Computed values

We ran r2SCAN on trigonal ZnScInF6 (P312, No. 149) and found that its maximum phonon frequency is 536 cm^-1, its highest Γ-point LO phonon wavenumber is 536 cm^-1, its first moment of the normalized phonon density of states is 232 cm^-1, its T_D derived from the average phonon frequency is 445 K and its energy of zero-point lattice vibrations is 43.2 meV per atom. We ran r²SCAN+rVV10 on cubic thallium hexachlorostannate (Tl2SnCl6) (Fm-3m, No. 225) and found that its maximum phonon frequency is 338 cm^-1, its highest Γ-point LO phonon wavenumber is 332 cm^-1, its first moment of the normalized phonon density of states is 134 cm^-1, its T_D derived from the average phonon frequency is 257 K, its width of the widest forbidden frequency range between phonon bands is 61 cm^-1 and its energy of zero-point lattice vibrations is 24.9 meV per atom. When SmZnPO (R-3m) is calculated with r2SCAN, the maximum phonon frequency is 547 cm^-1, the highest Γ-point LO phonon wavenumber is 547 cm^-1, the first moment of the normalized phonon density of states is 236 cm^-1, the T_D derived from the average phonon frequency is 453 K, the width of the widest forbidden frequency range between phonon bands is 26 cm^-1 and the energy of zero-point lattice vibrations is 43.9 meV per atom. When triclinic BiCuS (P1, No. 1) is calculated with r2SCAN (remark: may be too low, without LO-TO splitting), the maximum phonon frequency is 325 cm^-1. We ran r²SCAN+rVV10 on orthorhombic K2HI (Pnma, No. 62) and found that its maximum phonon frequency is 743 cm^-1, its highest Γ-point LO phonon wavenumber is 743 cm^-1, its first moment of the normalized phonon density of states is 220 cm^-1, its T_D derived from the average phonon frequency is 422 K, its width of the widest forbidden frequency range between phonon bands is 396 cm^-1 and its energy of zero-point lattice vibrations is 40.9 meV per atom. We ran r2SCAN on BaO2 (C2/c) and found that its maximum phonon frequency is 942 cm^-1, its first moment of the normalized phonon density of states is 253 cm^-1, its T_D derived from the average phonon frequency is 486 K, its width of the widest forbidden frequency range between phonon bands is 566 cm^-1, its energy of zero-point lattice vibrations is 47.1 meV per atom and its constant-volume specific heat capacity at 298 K is 0.380 kJ/(kg K). When tetragonal ordered InAs0.5P0.5 (I-42d, No. 122) is calculated with r²SCAN+rVV10, the maximum phonon frequency is 334 cm^-1, the highest Γ-point LO phonon wavenumber is 334 cm^-1, the first moment of the normalized phonon density of states is 177 cm^-1, the T_D derived from the average phonon frequency is 339 K, the width of the widest forbidden frequency range between phonon bands is 69 cm^-1 and the energy of zero-point lattice vibrations is 32.9 meV per atom. We ran r2SCAN on monoclinic rubidium lanthanum tungstate (RbLaW2O8) (C2/m, No. 12) and found that its maximum phonon frequency is 951 cm^-1, its highest Γ-point LO phonon wavenumber is 943 cm^-1, its first moment of the normalized phonon density of states is 352 cm^-1, its T_D derived from the average phonon frequency is 675 K, its width of the widest forbidden frequency range between phonon bands is 44 cm^-1 and its energy of zero-point lattice vibrations is 65.5 meV per atom. When spinel ZnCr2S4 (Fd-3m) is calculated with r2SCAN, the maximum phonon frequency is 399 cm^-1, the first moment of the normalized phonon density of states is 250 cm^-1, the T_D derived from the average phonon frequency is 480 K, the width of the widest forbidden frequency range between phonon bands is 0 cm^-1, the energy of zero-point lattice vibrations is 46.6 meV per atom and the constant-volume specific heat capacity at 298 K is 0.514 kJ/(kg K). We ran r²SCAN+rVV10 on trigonal Sb2Se (P-3m1, No. 164) (remark: may be too low, without LO-TO splitting) and found that its maximum phonon frequency is 190 cm^-1. When monoclinic Ag2O(SO4) (C2/m, No. 12) is calculated with r2SCAN (remark: may be too low, without LO-TO splitting), the maximum phonon frequency is 1199 cm^-1. When hexagonal AcHS (P6_3/mmc, No. 194) is calculated with r2SCAN, the maximum phonon frequency is 1170 cm^-1, the highest Γ-point LO phonon wavenumber is 1170 cm^-1, the first moment of the normalized phonon density of states is 409 cm^-1, the T_D derived from the average phonon frequency is 784 K, the width of the widest forbidden frequency range between phonon bands is 339 cm^-1 and the energy of zero-point lattice vibrations is 76.0 meV per atom.